DFT results

With r2SCAN, we obtain for NdPr2LaN4 (#10) (remark: 4f levels left out) a calculated smallest valence-to-conduction band separation at the same k-point of 0.15 eV.

Calculations on C10H11ClN2O2S (#2) with HSE06 yield a calculated smallest valence-to-conduction band separation at the same k-point of 3.88 eV and a calculated Eg (with SOC) of 3.86 eV.

Calculations on Ge2SiO6 (#60) with HSE06 yield a calculated smallest valence-to-conduction band separation at the same k-point of 5.02 eV, a D_calc of 5.80 g cm⁻³ and an energy above the convex hull of competing phases of 117 meV atom⁻¹.

With HSE06, we obtain for TcBr2 (technetium(II) bromide) (#12) a calculated smallest valence-to-conduction band separation at the same k-point of 2.10 eV and a calculated Eg (with SOC) of 2.08 eV.

Calculations on Li2Rb2TeSe (#99) with HSE06 yield a calculated smallest valence-to-conduction band separation at the same k-point of 3.19 eV, a calculated Eg (with SOC) of 2.91 eV and a calculated direct band gap with SOC of 2.96 eV.

With HSE06, we obtain for PaTl3Se4 (#65) a calculated smallest valence-to-conduction band separation at the same k-point of 1.33 eV, a calculated Eg (with SOC) of 0.68 eV and a calculated direct band gap with SOC of 1.03 eV.

With r²SCAN+rVV10, we obtain for C13H11N3O (#2) a calculated smallest valence-to-conduction band separation at the same k-point of 2.91 eV.

Calculations on Ba3ErSb3 (C2/c) with HSE06 (remark: 4f levels left out) yield a calculated smallest valence-to-conduction band separation at the same k-point of 0.91 eV, a calculated Eg (with SOC) of 0.61 eV and a calculated direct band gap with SOC of 0.86 eV.

Calculations on PaCmO4 (#166) with HSE06 yield a calculated smallest valence-to-conduction band separation at the same k-point of 3.99 eV and a calculated Eg (with SOC) of 3.50 eV.

With r²SCAN+rVV10, we obtain for MoSn2O7 (#14) a calculated smallest valence-to-conduction band separation at the same k-point of 2.16 eV.

With HSE06, we obtain for NaInTe (Cmcm) a calculated smallest valence-to-conduction band separation at the same k-point of 0.46 eV, a calculated Eg (with SOC) of 0.32 eV and a calculated direct band gap with SOC of 0.41 eV.

With HSE06, we obtain for VSc2O5 (#33) a calculated smallest valence-to-conduction band separation at the same k-point of 2.56 eV.